First-principles data

We ran PBEsol on MoRu2Ni2 (space group I4mm) and found that its cell volume V (10 atoms) is 125.9 Å³.

When Co4SiGe (space group Pmn21) is calculated with PBEsol, the cell volume V is 128.0 Å³ and the number of formula units Z is 2.

We ran r2SCAN on TiMnFe4 (space group F-43m) (remark: doubtful) and found that its cell volume V is 309.8 Å³ and its number of formula units Z is 4.

When AlBP2 (space group Amm2) is calculated with PBE+D3(BJ), the cell volume V (24 atoms) is 448.7 Å³.

We ran PET-OMat-S (machine-learned potential) on NbSn4 (space group I-42m) and found that its cell volume V (10 atoms) is 260.2 Å³.

When P (space group R-3m) is calculated with HSE06+D3, the cell volume V (hexagonal axes, 24 atoms) is 684.6 Å³.

When NiScF6 (space group R-3) is calculated with r2SCAN+U, the cell volume V (hexagonal axes, Z = 3) is 311.3 Å³.

When OsCu5 (space group Cmmm) is calculated with PBEsol, the cell volume V is 142.1 Å³ and the number of formula units Z is 2.

When CrMoF6 (space group R-3) is calculated with PET-OMat-S (machine-learned potential), the cell volume V (hexagonal axes) is 339.7 Å³ and the number of formula units Z is 3.

We ran PET-OMAD-S (machine-learned potential) on K2AuBr2Cl2 (space group Cmmm) and found that its cell volume V (Z = 2) is 426.7 Å³ and its volume per atom is 30.48 Å³.

When Pb3ZnSSe3 (space group Amm2) is calculated with WC, the cell volume V (Z = 2) is 426.4 Å³ and the volume per atom is 26.65 Å³.

When Mn2Pd3Cu (space group P4/mmm) is calculated with HSE06 (remark: doubtful: it relaxed to a cell whose proportions differ from the given one's by over 8%), the cell volume V is 88.74 Å³ and the number of formula units Z is 1.

When Ta2MoCo9 (space group R3m) is calculated with EAM (force field), the cell volume V (hexagonal axes) is 439.3 Å³ and the number of formula units Z is 3.

When In2AlP3 (space group I-4m2) is calculated with GFN1-xTB (tight binding), the cell volume V (12 atoms) is 294.7 Å³.

When Ti10PdPt (space group C2/m) is calculated with vdW-DF2, the cell volume V (24 atoms) is 419.4 Å³.

We ran r2SCANh on ordered CsCd0.5Zn0.5AuTe2 (space group C222) and found that its cell volume V is 729.2 Å³ and its number of atoms in the cell is 20.

When Ag3GaSnO5 (space group P31m) is calculated with r2SCAN+rVV10, the cell volume V (60 atoms) is 797.4 Å³.

When Ti5AuIn4 (space group P4/mmm) is calculated with r2SCAN, the cell volume V (10 atoms) is 186.2 Å³.

We ran revTPSS on LaSi (space group I41/amd) and found that its cell volume V (16 atoms) is 402.4 Å³ and its volume per atom is 25.15 Å³.

When La3Zn2 (space group I4/mmm) is calculated with r2SCAN, the cell volume V is 286.8 Å³ and the number of atoms in the cell is 10.

We ran r2SCAN+rVV10 on WO3(NO)(NO3) (space group Cm) and found that its cell volume V is 271.4 Å³ and its number of atoms in the cell is 20.

We ran PBEsol on NpPd2Si2 (space group I4/mmm) (remark: not the ground state) and found that its cell volume V is 165.1 Å³ and its number of formula units Z is 2.

When Zr2N (space group P-3m1) is calculated with SevenNet-0 (machine-learned potential), the cell volume V (3 atoms) is 49.40 Å³.

When LaY5SbAs5 (space group P1) is calculated with r2SCAN, the cell volume V (12 atoms) is 316.8 Å³ and the volume per atom is 26.40 Å³.